Simulation summary

compound, space group, case, theory, remark, result
Ba2Bi2O7, Imma, p-type carriers, r²SCAN with spin–orbit coupling, "The undoped crystal's own electrons and holes change the coefficient by 10 μV/K or more up to 10¹⁸ per cm³ at 600 K and up to 10²⁰ at 900 K, and the second set's often at heavier doping and lower temperature too. Those values, of which some even have their sign reversed, hang on the gap, and on giving electrons and holes the same relaxation time. r2SCAN usually makes a gap too narrow. HSE06 gives these bands a gap of 1.47 eV", thermopower at 300 K for a doping level of 1e+18 cm⁻³ 686 μV K⁻¹; thermopower at 300 K for a doping level of 1e+19 cm⁻³ 488 μV K⁻¹; thermopower at 300 K for a doping level of 1e+20 cm⁻³ 290 μV K⁻¹; thermopower at 300 K for a doping level of 1e+21 cm⁻³ 95 μV K⁻¹
GaV3O9, C2/c, n-type carriers, r²SCAN with spin–orbit coupling, -, thermopower at 300 K for a doping level of 1e+18 cm⁻³ -684 μV K⁻¹; thermopower at 300 K for a doping level of 1e+19 cm⁻³ -486 μV K⁻¹; thermopower at 300 K for a doping level of 1e+20 cm⁻³ -290 μV K⁻¹; thermopower at 300 K for a doping level of 1e+21 cm⁻³ -105 μV K⁻¹
CeHf7O16, P1, holes, HSE06 with spin–orbit coupling, -, thermopower at 300 K for a doping level of 1e+18 cm⁻³ 618 μV K⁻¹; thermopower at 300 K for a doping level of 1e+19 cm⁻³ 420 μV K⁻¹; thermopower at 300 K for a doping level of 1e+20 cm⁻³ 233 μV K⁻¹; thermopower at 300 K for a doping level of 1e+21 cm⁻³ 104 μV K⁻¹
SrCu2GeS4, P3221, p-type carriers, r²SCAN with spin–orbit coupling, -, thermopower at 300 K for a doping level of 1e+18 cm⁻³ 514 μV K⁻¹; thermopower at 300 K for a doping level of 1e+19 cm⁻³ 320 μV K⁻¹; thermopower at 300 K for a doping level of 1e+20 cm⁻³ 146 μV K⁻¹; thermopower at 300 K for a doping level of 1e+21 cm⁻³ 48 μV K⁻¹
Bi2MgHfO6, R3, n-type carriers, HSE06 with spin–orbit coupling, -, thermopower at 300 K for a doping level of 1e+18 cm⁻³ -548 μV K⁻¹; thermopower at 300 K for a doping level of 1e+19 cm⁻³ -351 μV K⁻¹; thermopower at 300 K for a doping level of 1e+20 cm⁻³ -167 μV K⁻¹; thermopower at 300 K for a doping level of 1e+21 cm⁻³ -46 μV K⁻¹
SrCaMgP2, Cmc21, electrons, HSE06 with spin–orbit coupling, -, thermopower at 300 K for a doping level of 1e+18 cm⁻³ -394 μV K⁻¹; thermopower at 300 K for a doping level of 1e+19 cm⁻³ -204 μV K⁻¹; thermopower at 300 K for a doping level of 1e+20 cm⁻³ -64 μV K⁻¹
ordered In0.5Al0.5Te, I4/mcm, n-type carriers, r²SCAN with spin–orbit coupling, "The undoped crystal's own electrons and holes change the coefficient by 10 μV/K or more up to 10¹⁹ per cm³ at 300 K, up to 10¹⁹ at 600 K and up to 10²⁰ at 900 K, and the second set's often at heavier doping and lower temperature too. Those values, of which some even have their sign reversed, hang on the gap, and on giving electrons and holes the same relaxation time. r2SCAN usually makes a gap too narrow. HSE06 gives these bands a gap of 0.18 eV", thermopower at 300 K for a doping level of 1e+18 cm⁻³ 31 μV K⁻¹; thermopower at 300 K for a doping level of 1e+19 cm⁻³ -150 μV K⁻¹; thermopower at 300 K for a doping level of 1e+20 cm⁻³ -71 μV K⁻¹
CsAgBr2, Cmcm, holes, r²SCAN with spin–orbit coupling, -, thermopower at 300 K for a doping level of 1e+18 cm⁻³ 664 μV K⁻¹; thermopower at 300 K for a doping level of 1e+19 cm⁻³ 466 μV K⁻¹; thermopower at 300 K for a doping level of 1e+20 cm⁻³ 267 μV K⁻¹; thermopower at 300 K for a doping level of 1e+21 cm⁻³ 79 μV K⁻¹
K3VO3S, P21/m, n-type carriers, HSE06 with spin–orbit coupling, "The electrons are so heavy that they may hop rather than move in bands, which the calculation assumes", thermopower at 300 K for a doping level of 1e+18 cm⁻³ -734 μV K⁻¹; thermopower at 300 K for a doping level of 1e+19 cm⁻³ -536 μV K⁻¹; thermopower at 300 K for a doping level of 1e+20 cm⁻³ -339 μV K⁻¹; thermopower at 300 K for a doping level of 1e+21 cm⁻³ -148 μV K⁻¹
vacancy-ordered double perovskite cesium hexachlorostannate, -, n-type carriers, r²SCAN with spin–orbit coupling, -, thermopower at 300 K for a doping level of 1e+18 cm⁻³ -419 μV K⁻¹; thermopower at 300 K for a doping level of 1e+19 cm⁻³ -227 μV K⁻¹; thermopower at 300 K for a doping level of 1e+20 cm⁻³ -77 μV K⁻¹; thermopower at 300 K for a doping level of 1e+21 cm⁻³ -18 μV K⁻¹
Y3AsO7, Cmcm, electrons, r²SCAN with spin–orbit coupling, -, thermopower at 300 K for a doping level of 1e+18 cm⁻³ -452 μV K⁻¹; thermopower at 300 K for a doping level of 1e+19 cm⁻³ -259 μV K⁻¹; thermopower at 300 K for a doping level of 1e+20 cm⁻³ -97 μV K⁻¹; thermopower at 300 K for a doping level of 1e+21 cm⁻³ -28 μV K⁻¹
AgZn2InS4, I-42m, n-type carriers, r²SCAN with spin–orbit coupling, -, thermopower at 300 K for a doping level of 1e+18 cm⁻³ -272 μV K⁻¹; thermopower at 300 K for a doping level of 1e+19 cm⁻³ -106 μV K⁻¹; thermopower at 300 K for a doping level of 1e+20 cm⁻³ -29 μV K⁻¹
ordered Ge0.75Si0.25O2, P3221, p-type carriers, HSE06 with spin–orbit coupling, "The holes are so heavy that they may hop rather than move in bands, which the calculation assumes", thermopower at 300 K for a doping level of 1e+18 cm⁻³ 795 μV K⁻¹; thermopower at 300 K for a doping level of 1e+19 cm⁻³ 597 μV K⁻¹; thermopower at 300 K for a doping level of 1e+20 cm⁻³ 399 μV K⁻¹; thermopower at 300 K for a doping level of 1e+21 cm⁻³ 202 μV K⁻¹
ordered Ga0.25Al0.75P, P-43m, n-type carriers, HSE06 with spin–orbit coupling, -, thermopower at 300 K for a doping level of 1e+18 cm⁻³ -493 μV K⁻¹; thermopower at 300 K for a doping level of 1e+19 cm⁻³ -297 μV K⁻¹; thermopower at 300 K for a doping level of 1e+20 cm⁻³ -120 μV K⁻¹; thermopower at 300 K for a doping level of 1e+21 cm⁻³ -35 μV K⁻¹
CsNa3Li12Ge4O16, I4/m, n-type carriers, r²SCAN with spin–orbit coupling, -, thermopower at 300 K for a doping level of 1e+18 cm⁻³ -405 μV K⁻¹; thermopower at 300 K for a doping level of 1e+19 cm⁻³ -214 μV K⁻¹; thermopower at 300 K for a doping level of 1e+20 cm⁻³ -69 μV K⁻¹
LiNb3O8, C2/c, electrons, HSE06 with spin–orbit coupling, -, thermopower at 300 K for a doping level of 1e+18 cm⁻³ -613 μV K⁻¹; thermopower at 300 K for a doping level of 1e+19 cm⁻³ -415 μV K⁻¹; thermopower at 300 K for a doping level of 1e+20 cm⁻³ -223 μV K⁻¹; thermopower at 300 K for a doping level of 1e+21 cm⁻³ -67 μV K⁻¹
Sr2BiInO6, P21/c, n-type carriers, r²SCAN with spin–orbit coupling, -, thermopower at 300 K for a doping level of 1e+18 cm⁻³ -411 μV K⁻¹; thermopower at 300 K for a doping level of 1e+19 cm⁻³ -219 μV K⁻¹; thermopower at 300 K for a doping level of 1e+20 cm⁻³ -73 μV K⁻¹
arsenopyrite-type RhP2, P21/c, holes, HSE06 with spin–orbit coupling, -, thermopower at 300 K for a doping level of 1e+18 cm⁻³ 523 μV K⁻¹; thermopower at 300 K for a doping level of 1e+19 cm⁻³ 326 μV K⁻¹; thermopower at 300 K for a doping level of 1e+20 cm⁻³ 148 μV K⁻¹; thermopower at 300 K for a doping level of 1e+21 cm⁻³ 47 μV K⁻¹
CdAl4Sb4S, R3m, p-type carriers, HSE06 with spin–orbit coupling, -, thermopower at 300 K for a doping level of 1e+18 cm⁻³ 364 μV K⁻¹; thermopower at 300 K for a doping level of 1e+19 cm⁻³ 173 μV K⁻¹; thermopower at 300 K for a doping level of 1e+20 cm⁻³ 40 μV K⁻¹
Te2SO7, Pmn21, p-type carriers, r²SCAN with spin–orbit coupling, -, thermopower at 300 K for a doping level of 1e+18 cm⁻³ 643 μV K⁻¹; thermopower at 300 K for a doping level of 1e+19 cm⁻³ 445 μV K⁻¹; thermopower at 300 K for a doping level of 1e+20 cm⁻³ 255 μV K⁻¹; thermopower at 300 K for a doping level of 1e+21 cm⁻³ 93 μV K⁻¹
CoInTeO6, P312, n-type carriers, r²SCAN+U with spin–orbit coupling, -, thermopower at 300 K for a doping level of 1e+18 cm⁻³ -353 μV K⁻¹; thermopower at 300 K for a doping level of 1e+19 cm⁻³ -168 μV K⁻¹; thermopower at 300 K for a doping level of 1e+20 cm⁻³ -48 μV K⁻¹
BaAuGa, P213, n-type carriers, HSE06 with spin–orbit coupling, -, thermopower at 300 K for a doping level of 1e+18 cm⁻³ 10 μV K⁻¹; thermopower at 300 K for a doping level of 1e+19 cm⁻³ 10 μV K⁻¹; thermopower at 300 K for a doping level of 1e+20 cm⁻³ 10 μV K⁻¹; thermopower at 300 K for a doping level of 1e+21 cm⁻³ 1 μV K⁻¹
ZnF2, Pbcn, electrons, HSE06 with spin–orbit coupling, -, thermopower at 300 K for a doping level of 1e+18 cm⁻³ -390 μV K⁻¹; thermopower at 300 K for a doping level of 1e+19 cm⁻³ -201 μV K⁻¹; thermopower at 300 K for a doping level of 1e+20 cm⁻³ -62 μV K⁻¹
SnSbBS4, P21, p-type carriers, r²SCAN with spin–orbit coupling, -, thermopower at 300 K for a doping level of 1e+18 cm⁻³ 601 μV K⁻¹; thermopower at 300 K for a doping level of 1e+19 cm⁻³ 403 μV K⁻¹; thermopower at 300 K for a doping level of 1e+20 cm⁻³ 208 μV K⁻¹; thermopower at 300 K for a doping level of 1e+21 cm⁻³ 47 μV K⁻¹